Simulation summary

1. Ta3NbB4 [Pm-3m]: PET-OMat-S (machine-learned potential) cell volume (8 atoms) 97.60 Å³
2. AgMg4Zn [Cmmm]: MACE-MPA-0 (machine-learned potential) cell volume (Z = 2) 237.5 Å³, volume per atom 19.79 Å³
3. W [Im-3m]: r2SCAN+rVV10 cell volume (2 atoms) 31.58 Å³
4. NaNbN2 [R-3m]: DFT-PBEsol cell volume (hexagonal axes, 12 atoms) 141.2 Å³
5. NbPdTe5 [Pmma]: r2SCAN+rVV10 cell volume 410.5 Å³, number of atoms in the cell 14
6. HfZrSe4 [C2/m]: PET-OMAD-S+D3(BJ) (machine-learned potential) cell volume 270.7 Å³, number of formula units Z 2
7. Zr4C3N [Pm-3m]: DFT-PBEsol cell volume (Z = 1) 100.1 Å³
8. KMg4P3 [R-3m]: r2SCAN+D3(BJ) cell volume (hexagonal axes, Z = 3) 545.5 Å³
9. Ti3NbAl2N2 [P3m1]: r2SCAN+SOC cell volume 106.5 Å³, number of atoms in the cell 8, volume per atom 13.32 Å³
10. HfZr2CN2 [P-3m1]: DFT-PBEsol cell volume (6 atoms) 71.96 Å³, volume per atom 11.99 Å³
11. Cd2ZnTe3 [I-4m2]: DFT-PBEsol cell volume 384.4 Å³, number of atoms in the cell 12, volume per atom 32.03 Å³
12. SrAg2NpBr8 [P-1]: r2SCAN+rVV10 cell volume (Z = 1) 380.5 Å³
13. CaPt2Al2 [I4/mmm]: DFT-r2SCAN cell volume (10 atoms) 187.1 Å³, volume per atom 18.71 Å³
14. CuPdPuO6 [P-1]: r2SCAN+U cell volume (Z = 2) 214.2 Å³
15. CdInAlO4 [Imma]: DFT-r2SCAN cell volume (28 atoms) 338.2 Å³, volume per atom 12.08 Å³
16. AuCuSeS3 [P21/m]: PET-MAD-S 1.6 (machine-learned potential) cell volume 250.9 Å³, number of atoms in the cell 12
17. Cu3Sn [I4/mmm]: DFT-HSE06 cell volume 115.6 Å³, number of formula units Z 2
18. LuPdZn [P-62m]: DFT-r2SCAN cell volume 167.0 Å³, number of formula units Z 3, volume per atom 18.55 Å³
19. GaBr2 [Pnna]: DFT-HSE06 cell volume 884.4 Å³, number of atoms in the cell 24, volume per atom 36.85 Å³
20. KLi2LaP2 [P-3m1]: SCAN cell volume (Z = 1) 138.3 Å³
21. Co3Al2Si3O12 garnet: r2SCAN+U, at 300 K with vibrations cell volume (160 atoms) 1526 Å³
22. Hf3NbC4 [Pmmm]: DFT (LDA) cell volume 93.28 Å³, number of formula units Z 1, volume per atom 11.66 Å³
23. Y2HgP2Br2 [R3m]: DFT-r2SCAN cell volume (hexagonal axes, 42 atoms) 1249 Å³
24. DyMnAl3 [P4/mmm]: DFT-PBE cell volume 267.6 Å³, number of atoms in the cell 15